Simulation summary

At the r2SCAN level, a-Fe<sub>0.61</sub>Ta<sub>0.2</sub>Cr<sub>0.19</sub> (remark: a learned potential made the glass; some cells are partly ordered) shows a specific mass of 10.0 g/cc.
According to r2SCAN+rVV10, NaInSb<sub>2</sub> (sodium indium antimonide) (space group P-42<sub>1</sub>m, tetragonal) has a volumetric mass density of 5.28 g/cc, a formation energy ΔE<sub>cp</sub> relative to the most competing phases of 53 meV per atom and an atomization energy per atom of 2.60 eV atom⁻¹.
At the r2SCAN level, Ti<sub>2</sub>V<sub>2</sub>GeSi (space group P4mm, tetragonal) (remark: elastically unstable) shows a volumetric mass density of 5.63 g/cc.
At the r2SCAN+rVV10 level, Cu<sub>2</sub>ZnIn<sub>2</sub>S<sub>5</sub> (copper zinc indium sulfide) (space group C222<sub>1</sub>, orthorhombic) shows a volumetric mass density of 4.69 g/cc, a formation energy ΔE<sub>cp</sub> relative to the most competing phases of 3 meV per atom and an atomization energy per atom of 3.75 eV atom⁻¹.
According to HSE06, Ca<sub>2</sub>Mg<sub>2</sub>SiGe (space group Cm, monoclinic) has a volumetric mass density of 2.756 g/cc, a mean nearest-neighbor separation of 2.862 Å, a lattice constant a of 14.98 Å, a unit-cell parameter b of 8.870 Å, a unit cell dimension c of 11.19 Å and a β angle of the conventional unit cell of 132.0 °.
At the r2SCAN level, ReBO4 (space group I41/amd) shows a volumetric mass density of 8.21 g/cc, a formation energy ΔE<sub>cp</sub> relative to the most competing phases of 313 meV per atom and an atomization energy per atom of 5.93 eV atom⁻¹.
According to r2SCAN, Sc<sub>2</sub>GaN<sub>3</sub> (scandium gallium nitride) (space group Imm2, orthorhombic) has a volumetric mass density of 4.80 g/cc, a formation energy ΔE<sub>cp</sub> relative to the most competing phases of 126 meV per atom and an atomization energy per atom of 5.76 eV atom⁻¹.
At the a learned potential level, melt-quenched amorphous Si<sub>0.85</sub>Y<sub>0.15</sub>O<sub>1.925</sub> shows a specific mass of 2.548 g/cc, a total atomic number density of 66.012 atoms/nm³ and a mean cation coordination number of 4.290.
At the r2SCAN level, LaScPd<sub>2</sub>InGa (space group P2/m, monoclinic) ((1,1) superlattice) shows a volumetric mass density of 7.558 g/cc, a mean nearest-neighbor separation of 2.774 Å, a lattice constant a of 7.028 Å, a unit-cell parameter b of 4.582 Å, a unit cell dimension c of 7.932 Å and a β angle of the conventional unit cell of 90.57 °.
At the r2SCAN+rVV10 level, melt-quenched amorphous HfScO<sub>x</sub>N<sub>y</sub> (Hf:Sc = 69:31, O:N = 77:23) (remark: a learned potential made the glass) shows a specific mass of 8.14 g/cc.
According to r2SCAN, Sc2ZrAu3 (space group P2/m) has a volumetric mass density of 11 g/cc.
According to r2SCAN, Zr<sub>3</sub>Sn<sub>2</sub>ON (space group P2/m, monoclinic) has a volumetric mass density of 7.50 g/cc, a formation energy ΔE<sub>cp</sub> relative to the most competing phases of 268 meV per atom, an atomization energy per atom of 5.82 eV atom⁻¹ and a DOS at E<sub>F</sub> of 0.38 per eV per atom.
According to r2SCAN+rVV10, melt-quenched amorphous Zn<sub>0.51</sub>Ge<sub>0.3</sub>W<sub>0.19</sub>O<sub>1.68</sub> (remark: a learned potential made the glass) has a specific mass of 5.59 g/cc.
At the r2SCAN level, the Li-Ti-Ga compound LiTiGa<sub>6</sub> (space group P4/mmm, tetragonal) shows a volumetric mass density of 6.32 g/cc, a formation energy ΔE<sub>cp</sub> relative to the most competing phases of 88 meV per atom, an atomization energy per atom of 3.14 eV atom⁻¹ and a DOS at E<sub>F</sub> of 0.40 per eV per atom.
According to r2SCAN, the Ir-Ni compound IrNi<sub>6</sub> (space group R-3m, rhombohedral) has a volumetric mass density of 11.37 g/cc, a mean nearest-neighbor separation of 2.471 Å, a lattice constant a of 2.550 Å, a unit cell dimension c of 42.37 Å and a mean distance between the nickel site and the 12 closest atoms of 2.516 Å.
According to r2SCAN+rVV10, HfSnN<sub>2</sub> (hafnium tin nitride) (space group R3m, rhombohedral) has a volumetric mass density of 8.78 g/cc, a formation energy ΔE<sub>cp</sub> relative to the most competing phases of 303 meV per atom and an atomization energy per atom of 5.78 eV atom⁻¹.